When the Ag-Al compound Ag5Al3 [Pmm2, #25] is calculated with r2SCAN meta-GGA, the E_above_hull is 37 meV atom⁻¹, the cohesive energy (E_coh) is 3.16 eV per atom, the total density of states (TDOS) at E_F is 0.30 per eV per atom, the unrenormalized Sommerfeld coefficient γ_0 is 5.60 mJ/(mol K²) and the mass density is 7.78 g/cc.

When Pb2AsI [R-3m, #166] is calculated with r2SCAN+rVV10, the E_above_hull is 0.0 meV atom⁻¹, the cohesive energy (E_coh) is 3.05 eV per atom, the total density of states (TDOS) at E_F is 0.03 per eV per atom, the unrenormalized Sommerfeld coefficient γ_0 is 0.32 mJ/(mol K²), the mass density is 7.85 g/cc and the formation energy with SOC is -0.295 eV per atom.

When Zr [Cmcm, #63] is calculated with r2SCAN, harmonic, at constant volume, the harmonic phonon specific heat C_ph at 298 K using the r2SCAN functional is 24.2 J/(mol K). Experiment gives Zr (P63/mmc) a heat capacity of 24.8 J/(mol K) (293 K).

When TaV2Al [P4/mmm] is calculated with r2SCAN meta-GGA, the E_above_hull is 69 meV atom⁻¹, the cohesive energy (E_coh) is 5.48 eV per atom, the total density of states (TDOS) at E_F is 0.25 per eV per atom, the unrenormalized Sommerfeld coefficient γ_0 is 2.32 mJ/(mol K²), the mass density is 8.31 g/cc and the formation energy with SOC is -0.253 eV per atom.